Task: estimate the r2SCAN+D4 result for 2H-tantalum disulphide.
Answer: cell volume (Z = 2) 118.8 Å³ and volume per atom 19.80 Å³

Q: What does PBE+D3(BJ) give for MgSnO2 (P21/m)?
A: The cell volume is 131.2 Å³ and the number of formula units Z is 2.